Calculated properties

| Crystal | Symmetry | Functional | Result |
|---|---|---|---|
| C10H8CdClN3O2 | P-1 | r2SCAN+rVV10 | elastic constant (C11) 20.6 GPa; elastic constant (C12) 8.6 GPa; elastic constant (C13) 8.4 GPa; elastic constant (C22) 15.4 GPa; elastic constant (C23) 6.6 GPa; elastic constant (C33) 30.9 GPa |
| InCr3S5 | C2/m | r2SCAN shifted to the HSE06 gap | computed onset above band gap 0.28 eV; onset of direct absorption at 10 per μm 2.38 eV; direct absorption at 589 nm 3.8 per μm; efficiency of an ideal solar cell 0.5 μm thick by direct absorption 20.5 % |